| Formula | Symmetry | System | Functional | Remark | Result | experiment |
|---|---|---|---|---|---|---|
| SiCl3 | R-3 | - | PET-OMAD-S+D3(BJ) (machine-learned potential) | - | softest optical mode frequency at q = 0 (negative if unstable) 33.10 cm^-1 | - |
| Li2CN2 | I4/mmm | interstitial H | DFT-HSE06 | - | (-1/+1) thermodynamic transition level above the valence band edge 2.87 eV; (-1/+1) thermodynamic transition level below the conduction band edge 2.03 eV | - |
| Co4CuSe8 | F-43m | -1.2% uniaxial strain along [001] | DFT-PBEsol | - | theoretical energy gap 0.00 eV | - |
| Tl2ScSbTe4 | P2/m | - | r2SCAN+rVV10 shifted to the HSE06 gap | - | n(0) 4.00; electronic contribution to the dielectric constant 16.0; index of refraction n for 589 nm light 5.83; zero-frequency electronic birefringence Δn(0) 0.154; birefringence (λ = 589 nm) 0.631; E_onset (direct absorption, α = 1/μm) 1.57 eV | - |
| Fe2Si | P-62m | at 6 GPa | DFT-PBEsol | - | unit cell dimension a 6.468 Å; c-axis length 2.636 Å; ρ 7.291 g/cm³; average nearest-neighbor distance ⟨d_NN⟩ 2.342 Å; minimum first-shell distance around Fe 2.300 Å; largest Fe–ligand distance in the first coordination shell 2.636 Å | Fe2Si (phase not stated) at ambient pressure: density 7 g/cm³ |
| AgCu6In | P-6m2 | - | DFT-r2SCAN | - | unit cell dimension a 5.368 Å; c-axis length 4.303 Å; ρ 9.338 g/cm³; average nearest-neighbor distance ⟨d_NN⟩ 2.583 Å; mean interatomic distance between copper and its 12 nearest neighbouring atoms 2.661 Å | - |
| Sc2GaC | P63/mmc | - | DFT-r2SCAN | - | heat of formation -0.62 eV atom⁻¹ | - |
| 4H-SiC | - | P–F complex (P_C–F_C) | DFT-HSE06 | F_C–P_C(+4) may not be converged; shallow levels aren't counted | q_max (most positive stable charge) 4 e | - |
| BaHfN2 | P4/nmm | - | r2SCAN shifted to the HSE06 gap | - | theoretical blueshift of the absorption onset from the bandgap 0.04 eV; E_onset (direct absorption, α = 10/μm) 2.93 eV; α at 589 nm (direct transitions only) 0.00 per μm; theoretical maximum power conversion efficiency of a 0.5 μm thick solar cell from direct absorption 15.3 % | - |
| AgZnGaS3 | Cm | - | DFT-r2SCAN | signs depend on the cell's orientation | electro-optic tensor element r42 1.07 pm/V; electro-optic tensor element r23 0.66 pm/V; electro-optic tensor element r62 -0.42 pm/V; electro-optic tensor element r21 -0.30 pm/V | - |
| CaCuAuSi2 | I-4m2 | - | DFT-r2SCAN | - | volume-specific absorption cross-section σ_abs/V of a small sphere in H₂O (400–700 nm) 17 μm²/μm³; volume-specific absorption cross-section σ_abs/V of a small sphere in H₂O (700–1350 nm) 9.6 μm²/μm³ | - |
| Na5ReO6 | C2/m | - | DFT-r2SCAN | - | mean Bader atomic volume of sodium 7.9 Å³; mean Bader atomic volume of rhenium 8.7 Å³; mean Bader atomic volume of oxygen 15.6 Å³ | - |
| AgCuIn2S4 | I-42m | - | DFT-r2SCAN | - | shear elastic modulus 21.0 GPa; Young's modulus E 57.0 GPa; Poisson's coefficient ν 0.36; ρ 4.82 g/cm³; bulk modulus 67.1 GPa; universal anisotropy 1.1 | - |
| HfNbMnFe | F-43m | - | RPA@PBEsol | doubtful: it includes the strain energy of another functional's geometry | heat of formation -0.16 eV atom⁻¹ | - |
| Sr8Bi5As | I-4 | - | r2SCAN+rVV10 | - | Drude plasma frequency 1.69 eV; v_F,rms 2.18 ×10⁵ m/s; ρλ 43.1 ×10⁻¹⁶ Ω m²; min. plasma freq. 1.64 eV; highest plasma frequency ω_p in any direction 1.71 eV; electrical resistivity times electron mean free path (ρ·λ) for transport along the best axis 40.9 ×10⁻¹⁶ Ω m² | - |
| V4MnRu3 | P4/mmm | - | DFT-r2SCAN | - | spectral position of the reflectivity minimum 510 nm; reflectivity at the dip 56 % | - |